Calculated properties

We ran SevenNet-l3i5 (machine-learned potential) on Ir₂Mn (No. 65) and found that its unit cell volume (Z = 4) is 161.7 Å³.
We ran r2SCAN on CdSiN₂ (No. 33) and found that its unit cell volume is 189.4 Å³, its number of formula units Z is 4 and its volume per atom is 11.84 Å³.